* UO2F2 (uranyl difluoride) (R-3m): CHGNet 0.3.0+D3(BJ) (machine-learned potential) volume of the unit cell (hexagonal axes) 243.7 Å³, number of formula units Z 3, volume per atom 16.25 Å³
* AgCl6K2V (P-3m1): r²SCAN volume of the unit cell (10 atoms) 275.2 Å³
* vulcanite copper(II) telluride (Pmmn): PBE+D3(BJ) volume of the unit cell (Z = 2) 85.02 Å³
* Be5STe4 (R3m): PBEsol volume of the unit cell (hexagonal axes, 30 atoms) 612.4 Å³, volume per atom 20.41 Å³
* CsMg4P4Rb3 (I4mm): PET-OMat-S (machine-learned potential) volume of the unit cell 676.4 Å³, number of formula units Z 2
* IrMnPb2Y2 (P-4m2): RPBE volume of the unit cell 148.5 Å³, number of atoms in the cell 6, volume per atom 24.75 Å³
* HfLa2O6Sr (R-3): HSE06 volume of the unit cell (hexagonal axes, 30 atoms) 474.6 Å³
* defect chalcopyrite mercury gallium selenide: r²SCAN volume of the unit cell (14 atoms) 366.1 Å³